Computed values

- Cs2PaCl6 (#225): r2SCAN+rVV10 Vzz(Cs) 0.00 ×10²¹ V/m², Vzz(Pa) 0.00 ×10²¹ V/m², Vzz(Cl) 0.90 ×10²¹ V/m², electric field gradient asymmetry η at the chlorine nucleus 0.00, magnitude of e²qQ/h at the Cl site 1.77 MHz, Cl NQR frequency ν_NQR (highest line) 0.886 MHz
- wurtzite CoO (#186), at T = 300 K: r2SCAN+U κ_lat (a axis) 53 W m-1 K-1, κL along b 53 W m-1 K-1, κL along c 60 W m-1 K-1
- GeSb4Se7 (#164): r2SCAN+rVV10 shifted to the HSE06 gap RI (long-wavelength limit) 5.07, optical permittivity ε_opt 25.7, real refractive index (589 nm) 6.09, long-wavelength refractive-index anisotropy 0.335, birefringence Δn at 589 nm 0.287, direct absorption edge (α = 1 μm⁻¹) 0.78 eV
- PdRuGe (P63/mmc): vdW-DF3-opt1 density of states within about 0.2 eV of the Fermi energy 0.773 states/eV per atom
- ZrNi6Al6 (Immm): r2SCAN avg. Bader charge (Zr) 1.40 e, avg. Bader charge (Ni) -1.59 e, avg. Bader charge (Al) 1.36 e
- Zn3Al (#12): r2SCAN closest Zn–Zn contact distance 2.66 Å, closest Zn–Al contact distance 2.67 Å
- MgYNO (#123): LAK E_form -2.27 eV/atom
- HfZrO4 (#7), O monovacancy next to Al substituting for Zr (V_O–Al_Zr), ordered alloy: HSE06 (remark: shallow levels aren't counted) max. stable charge state 2 e, lowest stable charge state q_min -3 e
- K2Li2CeO4 (C2/m): r2SCAN shifted to the HSE06 gap direct absorption edge (α = 1 μm⁻¹) 4.49 eV, theoretical optical absorption onset relative to Eg 0.18 eV, direct absorption edge (α = 10 μm⁻¹) 4.75 eV, absorption coefficient at 589 nm from direct transitions 0.00 per μm, ideal PCE at 0.5 μm absorber thickness (direct transitions only) 0.0 %
- Ti2GeSi (#11), Au in dilute solid solution: r2SCAN (remark: it replaces Ge) solution energy E_sol at solute saturation 1.05 eV, ΔV 5.9 Å³ per solute atom
- Ba8Ag7PbTe8F8 (I-4m2): r2SCAN+rVV10 ρ_calc 6.62 g/cm³, signed distance to the hull of all other phases (positive above) 71 meV per atom, E_coh 4.32 eV/atom, N(EF) 0.31 per eV per atom
- TiSi5C6 (#156): r2SCAN+SOC E_form -0.30 eV/atom
- Zr5RuSb3 (#193): r2SCAN E_form -0.72 eV/atom
- Cu0.492Ag0.508 (#225), randomly substituted solid solution: r2SCAN mixing enthalpy ΔH_mix 115.2 meV per atom, interaction parameter of mixing Ω_mix 0.461 eV per shared site, ρ_calc 9.84 g/cm³, excess volume relative to Vegard's law 2.2 %
- TiCuP (#62): r2SCAN magnitude of e²qQ/h at the Cu site 3.95 MHz, Cu NQR frequency ν_NQR (highest line) 2.12 MHz, Vzz(P) 4.24 ×10²¹ V/m², electric field gradient asymmetry η at the phosphorus nucleus 0.04
- K3LiCe3S8 (#166): r2SCAN+rVV10 theoretical smallest direct band-gap energy Eg,dir 1.07 eV
- PdNpCl6 (#12): r2SCAN+rVV10 shifted to the HSE06 gap theoretical optical absorption onset relative to Eg 0.16 eV, direct absorption edge (α = 10 μm⁻¹) 2.86 eV, absorption coefficient at 589 nm from direct transitions 0.00 per μm, ideal PCE at 0.5 μm absorber thickness (direct transitions only) 8.6 %
- Sn13O10F6 (C2/c): r2SCAN shear modulus μ 8 GPa, Young's modulus E 21 GPa
- MgGa2Se3Te (#1), uniaxial strain ε = +1.5% along [010]: r2SCAN (remark: without LO-TO splitting) highest phonon wavenumber at q = 0 (without LO–TO splitting) 273 cm-1
- MgMnF4 (#15): r2SCAN+U avg. spin mag. moment per Mn (own + induced) 5 μB
- ScPTe (#25): r2SCAN+rVV10 theoretical band-gap energy 0.00 eV
- Ba2SrMg (#123): r2SCAN real part of the dielectric constant at a wavelength of 633 nm -5.0, ε2 at 633 nm 6.3
- amorphous Ge29Ga14Te57: r2SCAN+D3 (remark: a learned potential made the glass) theoretical bandgap without tail states 0.987 eV
- Ag3P11 (#8): r2SCAN bulk modulus 59 GPa
- PbNb2S6 (#162): LDA (remark: doubtful: it includes the strain energy of another functional's geometry) E_form -0.82 eV/atom
- Na2AgPaS4 (#10): r2SCAN electron effective mass 8.50 m0
- TiPd9Cu2 (#123): r2SCAN 11 component of the elastic stiffness tensor in Voigt notation 225 GPa, 12 component of the elastic stiffness tensor in Voigt notation 158 GPa, 13 component of the elastic stiffness tensor in Voigt notation 161 GPa, 33 component of the elastic stiffness tensor in Voigt notation 222 GPa, 44 component of the elastic stiffness tensor in Voigt notation 85.8 GPa, 66 component of the elastic stiffness tensor in Voigt notation 85.4 GPa
- Ga3AlO6 (#148), N substituting for O (N_O), at (0.0, 0.3, 0.38), Wyckoff 18f: HSE06 (remark: further charges may be stable) emission FWHM at 300 K for electron capture in charge state 0 0.78 eV
- AgTe3 (Im-3m), (100) surface, ending in AgTe3 over AgTe3: r2SCAN+rVV10 Ag surface-atom displacement along the outward normal, referenced to the slab center -0.21 Å
- TaBO4(110) (I4_1/amd) deposited on La2Si2O7(001) (P2_1/c): r2SCAN+rVV10 separation work 1.25 J m⁻², shortest distance across the interface 2.00 Å, dipole-induced potential shift at the interface 0.978 eV
- Ti8CoIr (P4/m), 1 + 1 superlattice: MACE-MPA-0 (machine-learned potential) E_form -0.31 eV/atom
- Na2NpTeO7 (#40): r2SCAN DOS effective mass md* of the conduction band 19 m0, effective density of states in the conduction band at 300 K 2e+21 cm⁻³, CB1–CB2 separation within the CBM spin channel 0.01 eV, density of states effective mass of holes 32 m0, valence band effective density of states Nv at 300 K 4.4e+21 cm⁻³, E(VB) − E(VB−1) in the spin channel of the valence-band maximum 0.45 eV